Simulation summary

compound; symmetry; method; result
HgCdTeSe; R3m; r2SCAN+rVV10; "volume of the conventional unit cell (hexagonal axes, 12 atoms) 378.8 Å³; volume per atom 31.57 Å³"
CuAl3; R-3m; EAM (force field); conventional cell volume (hexagonal axes, Z = 3) 186.4 Å³